Calculated properties

compound  space group  theory  free-carrier plasma frequency [eV]  root-mean-square Fermi velocity [×10⁵ m/s]  ρ·λ [×10⁻¹⁶ Ω m²]  minimum plasma frequency [eV]  maximum plasma frequency [eV]  best-axis ρλ [×10⁻¹⁶ Ω m²]
hexagonal ZnPdDy  No. 189  DFT (r2SCAN)  3.80  3.87  14.7  3.22  4.77  9.46